Simulation summary

Within PBEsol, CoNi3Pd2 (space group No. 156) is found to have a formation energy from the elements of 0.08 eV per atom. C3Hf2Ta (space group No. 71) was studied in r²SCAN, where its formation energy from the elements equals -0.99 eV per atom. Within r2SCAN+D3(BJ), S3Se2TeV3 (space group No. 156) (remark: doubtful: it includes the strain energy of another functional's geometry) is found to have a formation energy from the elements of -0.89 eV per atom. Within vdW-DF2, Co2MgSn2Zn3 (space group No. 156) (remark: doubtful: it includes the strain energy of another functional's geometry) is found to have a formation energy from the elements of 0.13 eV per atom. AsS2 (space group P-1) was studied in r2SCAN+rVV10, where its formation energy from the elements equals -0.07 eV per atom. Within r²SCAN, Cr2C (space group Pnma) is found to have a formation energy from the elements of 0.05 eV per atom. Within PET-OMat-S (machine-learned potential), H2K2Te (space group No. 15) is found to have a formation energy from the elements of -0.64 eV per atom. Ge3NaP3 (space group No. 26) was studied in PBE0, where its formation energy from the elements equals -0.21 eV per atom. Within r²SCAN, ErPt7 (space group Fm-3m) is found to have a formation energy from the elements of -0.56 eV per atom. Within PBEsol, CeCuOS (space group P4/nmm) is found to have a formation energy from the elements of -2.00 eV per atom. Within HSE06, AgGeH3I3N (space group No. 9) is found to have a formation energy from the elements of -0.37 eV per atom. CoNi4PtSi6 (space group No. 25) was studied in r²SCAN, where its formation energy from the elements equals -0.42 eV per atom.